Calculated properties

With r2SCAN, we obtain for tetragonal Ta₂NbW (P4/mmm, #123) an interband ε2 (0.5 eV) of 32, an interband ε2 (0.75 eV) of 11, an interband ε2 (1 eV) of 7.2, an interband ε2 (1.25 eV) of 8.3, an interband ε2 (1.5 eV) of 13 and an interband ε2 (2 eV) of 13. With r2SCAN, we obtain for La3Rh2Ir7 (R-3m) an interband ε2 (3 eV) of 18 and an interband ε2 (5 eV) of 8.9. Calculations on tetragonal LaYCuAg (P4mm, #99) with r2SCAN yield an interband ε2 (0.5 eV) of 70, an interband ε2 (0.75 eV) of 45, an interband ε2 (1 eV) of 32, an interband ε2 (1.25 eV) of 17, an interband ε2 (1.5 eV) of 13 and an interband ε2 (2 eV) of 10. With r2SCAN, we obtain for Sr3GaAl3 (C2/m) an interband ε2 (0.5 eV) of 32, an interband ε2 (0.75 eV) of 27, an interband ε2 (1 eV) of 23, an interband ε2 (1.25 eV) of 20, an interband ε2 (1.5 eV) of 19 and an interband ε2 (2 eV) of 16. Calculations on trigonal Cr₂C (P3̄1m, #162) with r2SCAN yield an interband ε2 (0.5 eV) of 40, an interband ε2 (0.75 eV) of 42, an interband ε2 (1 eV) of 34, an interband ε2 (1.25 eV) of 37, an interband ε2 (1.5 eV) of 38 and an interband ε2 (2 eV) of 29. Calculations on orthorhombic MgZrCdTl (Pmmm, #47) with r2SCAN yield an interband ε2 (3 eV) of 16 and an interband ε2 (5 eV) of 11. With r2SCAN, we obtain for SrCuGe (I41md) an interband ε2 (0.5 eV) of 33, an interband ε2 (0.75 eV) of 16, an interband ε2 (1 eV) of 12, an interband ε2 (1.25 eV) of 16, an interband ε2 (1.5 eV) of 25 and an interband ε2 (2 eV) of 11. Calculations on orthorhombic NbNi₂TeSe (Pnma, #62) with r2SCAN+rVV10 yield an interband ε2 (3 eV) of 12 and an interband ε2 (5 eV) of 6.7. With r2SCAN, we obtain for Sc4PtZn3 (Pmmm) an interband ε2 (3 eV) of 9.5 and an interband ε2 (5 eV) of 10. Calculations on tetragonal Ba₂CuSbO₆ (I4/mmm, #139) with r2SCAN yield an interband ε2 (3 eV) of 1.1 and an interband ε2 (5 eV) of 1.7. Calculations on orthorhombic Hf₃Co₂Cu (Cmmm, #65) with r2SCAN yield an interband ε2 (3 eV) of 15 and an interband ε2 (5 eV) of 12. With r2SCAN, we obtain for Y4Mg3 (P6/mmm) an interband ε2 (3 eV) of 4.4 and an interband ε2 (5 eV) of 6.1. Calculations on rhombohedral NaVSe₂ (R3̄m, #166) with r2SCAN yield an interband ε2 (0.5 eV) of 6.4, an interband ε2 (0.75 eV) of 3.7, an interband ε2 (1 eV) of 3.8, an interband ε2 (1.25 eV) of 3.5, an interband ε2 (1.5 eV) of 1.3 and an interband ε2 (2 eV) of 4.0. With r2SCAN, we obtain for orthorhombic BaAuGa₃ (Cmcm, #63) an interband ε2 (3 eV) of 14 and an interband ε2 (5 eV) of 5.8. Calculations on tetragonal MgZrBi₂ (P4/mmm, #123) with r2SCAN+rVV10 yield an interband ε2 (3 eV) of 12 and an interband ε2 (5 eV) of 11. Calculations on orthorhombic Rb₂HgBr (Cmcm, #63) with r2SCAN+rVV10 yield an interband ε2 (0.5 eV) of 1.3, an interband ε2 (0.75 eV) of 3.8, an interband ε2 (1 eV) of 2.6, an interband ε2 (1.25 eV) of 1.6, an interband ε2 (1.5 eV) of 1.1 and an interband ε2 (2 eV) of 2.7.